| compound | space group | theory | result |
|---|---|---|---|
| Ni3Rh4Si | I4/mmm | r2SCAN | saturation magnetization 0.26 T; electron spin polarisation at ε<sub>F</sub> -9 % |
| Eu(CO3)F | C2 | r2SCAN | saturation magnetization 1.01 T |